Calculated properties

* tetragonal Al2 Ga1 N4 Y1 [#111]: PET-MAD-S 1.6 (machine-learned potential) lowest zone-center optical phonon frequency (negative if imaginary) 182.8 cm^-1, directionally averaged lattice thermal conductivity κL at 300 K 45.05 W/(m·K), in-plane (⊥ c) lattice thermal conductivity at 300 K 47.11 W/(m·K), lattice contribution to the c-axis thermal conductivity at 300 K 40.92 W/(m·K), isotopically pure lattice thermal conductivity κ_pure at 300 K, averaged over x, y and z 45.61 W/(m·K)
* CaAlB3O7 [Cmme], at 300 K: r2SCAN phonon frequency below which 50% of the heat is carried 127 cm^-1, phonon frequency below which 90% of the heat is carried 491 cm^-1
* FeSi-type RuSi [P213]: phonons at Γ and the response to a field (r2SCAN) AMSET input static dielectric constant ε0 49.3, ħω_po 46 meV
* γ-TeO2 [P212121], Fe on Te's site: r2SCAN with HSE06 band edges (-1/-2) thermodynamic transition level above the valence band edge 2.92 eV, (-1/-2) thermodynamic transition level below the conduction band edge 1.33 eV, (-2/-4) thermodynamic transition level above the valence band edge 3.80 eV, (-2/-4) thermodynamic transition level below the conduction band edge 0.44 eV
* tetragonal Ba1 P1 Pd2 Sb1 [#139]: r2SCAN bare intraband plasma frequency ħω_p 3.98 eV, minimum unscreened plasma energy over polarizations 1.60 eV, lowest volume plasmon energy Ep 12.53 eV, solar energy absorption of an opaque layer 49 %, light transmittance τv of a 10 nm layer 43 %, width of the photon-energy range with hyperbolic dispersion 0.00 eV
* rhombohedral O1 Si1 Y1 [#166]: r2SCAN specific isochoric heat capacity cv at T = 298 K 0.469 kJ/(kg K)
* rhombohedral ordered Sb0.5As2.5Ga2 [#160]: PET-OMat-S (machine-learned potential) volume per atom 25.9 Å³/atom
* SrLa2O2F4 [I4/mmm]: r2SCAN (remark: without LO-TO splitting) top zone-centre optical mode 557 cm^-1